DFT results

compound & symmetry & case & method & calculated energy gap [eV] \\
\hline
Zr2NiS4 & Cm & -1.5% [010] uniaxial strain & DFT-PBEsol & 0.00 \\
BSi2As & I-42d & - & PBE0 & 1.27 \\
PbAuF4 & P-1 & - & r2SCAN+rVV10 & 1.57 \\
Na7CN2 & P-3m1 & - & DFT-r2SCAN & 0.00 \\
Mg2Ta2O7(010) & P-1 & film thickness 5.1 Å & DFT-r2SCAN & 4.56 \\
K2SrNpSe4 & P2/m & - & DFT-HSE06 & 2.14 \\
CaTa2Sb2O11 & Cm & - & DFT-r2SCAN & 2.61 \\
K2Cu5Te5 & Cmcm & - & DFT-r2SCAN & 0.00 \\